When CeTeCl (space group Pnma) is calculated with r2SCAN+rVV10, the magnetization M is 0.00 Bohr magnetons per atom.

When MgAl2SnAs4 (space group I-42m) is calculated with PBE0, the modulus of rigidity (Hill average) is 33.53 GPa, the E_VRH is 85.79 GPa, the C11 is 94.26 GPa, the C12 is 49.81 GPa, the C13 is 49.83 GPa and the C33 is 95.87 GPa.

We ran r2SCAN+rVV10 on NH4Al(CO3)(OH)2 (space group Pnma) and found that its electron effective mass m_n* (density of states) is 0.62 mₑ, its 300 K effective density of conduction-band states N_C is 1.2e+19 per cm³, its spacing of the two lowest CBs is 0.33 eV, its hole effective mass is 5.1 mₑ, its hole DOS effective mass is 5.2 mₑ and its effective density of states at the valence band edge at 300 K is 3e+20 per cm³.

When GaPSe3Te (space group P1) is calculated with r2SCAN and r2SCAN+rVV10, the maximum polar LO phonon wavenumber is 420 1/cm.

We ran HSE06 on free carriers (electrons) in CuP2Sm (space group I4/mmm) and found that its thermopower S with 1e+18 carriers/cm³ at 900 K is -7 μV K⁻¹, its thermopower S with 1e+19 carriers/cm³ at 900 K is -7 μV K⁻¹, its thermopower S with 1e+20 carriers/cm³ at 900 K is -6 μV K⁻¹ and its thermopower S with 1e+21 carriers/cm³ at 900 K is 1 μV K⁻¹.

We ran r²SCAN on a neutral Zn vacancy in CdZn3S4 (space group P-43m) (Zn-rich) and found that its total magnetic moment change ΔM is 0.0 μB.

When N on O's site next to interstitial H in anatase TiO2 (space group I41/amd) is calculated with HSE06, the E_b for n-type limit, E_F = E_c (energy released on pairing) is 0.54 eV and the E_b for neutral pair from neutral constituents (energy released on pairing) is 2.51 eV.

When hole transport in erniggliite (As2S6SnTl2) is calculated with HSE06 with spin–orbit coupling, the thermopower S with 1e+18 carriers/cm³ at 300 K is 655 μV K⁻¹, the thermopower S with 1e+19 carriers/cm³ at 300 K is 458 μV K⁻¹, the thermopower S with 1e+20 carriers/cm³ at 300 K is 274 μV K⁻¹ and the thermopower S with 1e+21 carriers/cm³ at 300 K is 122 μV K⁻¹.

When Ge2ScZn2 (space group Cmcm) is calculated with r²SCAN, the worst-axis ρ_0λ is 23.3 ×10⁻¹⁶ Ω m².

When Ag2Se (space group P4/nmm) is calculated with r2SCAN+rVV10, the formation energy relative to the convex hull is 50 meV/atom, the crystal binding energy relative to isolated atoms is 3.09 eV atom⁻¹ and the ρ is 7.02 g/cm^3. Experiment gives Ag2Se (P212121) a cohesive energy of 2.91 eV per atom (heats of formation) and a density of 8 g/cm³.

When PtRu3 (space group Pm-3m) is calculated with r²SCAN, the mean formation energy of a set of vacancies is 2.15 eV.

When Pt(111) on HfSi2(101) (C49 structure) is calculated with r2SCAN+rVV10 (remark: this method failed its lab check), the work of interfacial separation per unit area is 4.47 J/m2, the work of adhesion (limited to the metal's work of cohesion) is 4.20 J/m2 and the contact angle (CA) is 0 °.

We ran r²SCAN on TiPdCuAu (space group I-4m2) and found that its interband imaginary permittivity ε″ at 0.5 eV is 33, its interband imaginary permittivity ε″ at 0.75 eV is 25, its interband imaginary permittivity ε″ at 1 eV is 29, its interband imaginary permittivity ε″ at 1.25 eV is 22, its interband imaginary permittivity ε″ at 1.5 eV is 20 and its interband imaginary permittivity ε″ at 2 eV is 23.

We ran r²SCAN on B9Ba3O18Sc (space group P63/m) (remark: has imaginary modes) and found that its frequency of the most unstable phonon mode is -36 1/cm and its maximum phonon wavenumber is 1552 1/cm.

When a vanadium-for-Sc substitution in BiScTe3 (space group R3m) (in the growth that favours it most) is calculated with r2SCAN+rVV10 with HSE06 band edges, the energy of formation for net charge +2 with the electron chemical potential at the VBM is 1.45 eV, the energy of formation for net charge +1 with the electron chemical potential at the VBM is 0.82 eV, the energy of formation for net charge 0 with the electron chemical potential at the VBM is 0.59 eV and the energy of formation for net charge -1 with the electron chemical potential at the VBM is 0.83 eV.

When I-42m V3S(100) on Pnma GeS(100) is calculated with r2SCAN+rVV10, the shortest interfacial contact distance is 2.32 Å and the interface dipole is -0.15 eV.

When α-Ge3N4 is calculated with r²SCAN, the formation energy is -0.16 eV atom⁻¹. Experimentally, Ge3N4 (phase not stated) has a formation enthalpy of -15.1 kcal/mol (298 K).

When the AlNbNi (011) surface (space group Imma) is calculated with r²SCAN, the surface energy is 2.31 J/m2.

We ran r²SCAN on Ga2MnRh (space group P4/mmm) and found that its worst-axis ρ_0λ is 18.0 ×10⁻¹⁶ Ω m².

We ran r2SCAN+U on AlMnO4 (space group I41md) and found that its avg. Bader charge (Mn) is 2.08 e, its avg. Bader charge (Al) is 2.60 e and its avg. Bader charge (O) is -1.17 e.

When SrCa2O3 (space group Immm) is calculated with r²SCAN, the cell volume per atom is 14.9 Å3/atom.

We ran HSE06 on Bi2Cu2In3 (space group C2/m) (on the lattice of Cu2In3Sn2) and found that its calculated VBM–CBM gap is 0.00 eV.

When Ba4S11Sb2Si (space group Cmc21) is calculated with r2SCAN+rVV10, the avg. Bader charge (Ba) is 1.52 e, the avg. Bader charge (Sb) is 1.23 e, the avg. Bader charge (Si) is 2.69 e and the avg. Bader charge (S) is -1.02 e.

We ran r2SCAN+rVV10 on CHo2Te (space group R-3m) and found that its cell volume per atom is 21.6 Å3/atom.

When FeHf3Rh2 (space group P4/mmm) is calculated with r²SCAN, the calculated SOC-corrected band gap is 0.00 eV.

When BiNiO4 (space group I41md) is calculated with HSE06, the maximum local magnetic moment is 1.00 μB, the μ_0M_s is 0.17 T and the energetic preference for ferromagnetism over the lowest-lying alternative ordering is 12 meV per magnetic atom.

When Y on Sn's site next to interstitial H in alpha-SnO (space group P4/nmm) is calculated with HSE06, the E_b for Y_Sn^• + H_i^• + 2 e⁻ ⇌ (Y_Sn–H_i)^× (energy released on pairing) is 1.54 eV.

We ran r²SCAN on Ca6Sr (space group R-3) and found that its calculated VBM–CBM gap is 0.00 eV.

We ran r2SCAN shifted to the HSE06 gap on Cs4O19S4V2 (space group P-1) and found that its RI at 589 nm (29° from the c axis) is 1.69, its refractive index at 589 nm in a direction 45° from the a axis is 1.73 and its refractive index at 589 nm for light polarized at 34° to b is 1.73.

We ran r2SCAN shifted to the HSE06 gap with spin–orbit coupling on Li4Y3BiSe8 (space group R-3m) and found that its calculated absorption threshold measured from the band-gap energy is 0.38 eV, its direct-transition absorption onset at α = 10 × 10⁴ cm⁻¹ is 2.79 eV, its optical absorption coefficient for vertical transitions at a wavelength of 589 nm is 0.00 per μm and its ideal solar cell efficiency η (thickness L = 0.5 μm, direct absorption) is 9.2 %.

We ran r²SCAN on TmB2C2 (space group P4/mbm) (remark: metallic, and in good metals electrons carry most of the heat) and found that its K/G is 1.45, its longitudinal speed of sound is 7.15 km/s, its speed of sound (transverse waves) is 4.29 km/s, its mean sound velocity v_m is 4.74 km/s, its characteristic Debye temperature Θ is 660 K and its minimum lattice thermal conductivity is 1.9 W m-1 K-1.

When O2P2Te (space group I4/mmm) is calculated with LDA (remark: doubtful: it includes the strain energy of another functional's geometry), the formation energy is -0.46 eV atom⁻¹.